Crystal, Space group, Functional, Remark, Result
CsScSn2Te6, P1, HSEsol, -, magnetic moment 0.00 μB per formula unit
Cd3Se, P4/mmm, r2SCAN meta-GGA, -, M_tot per f.u. 0.00 μ_B
ThCr2Si2-type BaRu2As2, -, r2SCAN+rVV10, -, total spin moment 0.00 μB/formula unit
Ba2La2Cu2Ti2O11, P4/mmm, r2SCAN meta-GGA, -, total magnetic moment 0.00 μB per formula unit
FePd5, R32, DFT (PBEsol), -, total spin moment per formula unit 4.90 μB
fresnoite-type Tl2V3O8, -, r2SCAN+U, the magnetic order is undecided, total magnetic moment 1.00 μB per formula unit
U2ReH6, Fm-3m, DFT (PBE), -, magnetic moment 6.78 μB per formula unit
Ca2EuB6, P6/mmm, r2SCAN meta-GGA, -, magnetic moment per formula unit 7.05 μB